Simulation summary

- ScHfCu₂ (P4/mmm): LDA volume of the unit cell (Z = 1) 62.73 Å³
- Sc₃CoPt₂ (P4/mmm): r2SCAN (remark: doubtful) volume of the unit cell (Z = 1) 102.4 Å³
- Sc₂Hf₅N₈ (Immm): r2SCAN volume of the unit cell (30 atoms) 360.6 Å³
- Cd₅SSe₃Te (Imm2): PET-OMat-S (machine-learned potential) volume of the unit cell 606.4 Å³, number of formula units Z 2
- Pd₈Sn₂P (C2/m): r2SCAN volume of the unit cell 350.9 Å³, number of formula units Z 2
- Ti₆Fe₄GeC₆As (Pmm2): r2SCAN volume of the unit cell 200.3 Å³, number of formula units Z 1, volume per atom 11.13 Å³
- Ta₂Pd₃Ru₃Si₄ (I4/mmm): HISS volume of the unit cell (Z = 2) 327.9 Å³
- Sc₃SiSe₂ (C2/c): r2SCAN volume of the unit cell 492.0 Å³, number of atoms in the cell 24, volume per atom 20.50 Å³
- Mg₃TeO₅ (P2₁/m): r2SCAN+rVV10 volume of the unit cell 415.1 Å³, number of formula units Z 4, volume per atom 11.53 Å³
- Sc₆IrRu₃Tl₂ (I4mm): SG4 volume of the unit cell 435.2 Å³, number of atoms in the cell 24, volume per atom 18.14 Å³
- NaBaAs (F4̄3m): CAM-B3LYP volume of the unit cell (Z = 4) 421.5 Å³
- Ba(SCN)Cl (P2₁/m): r2SCAN volume of the unit cell 235.5 Å³, number of formula units Z 2, volume per atom 23.55 Å³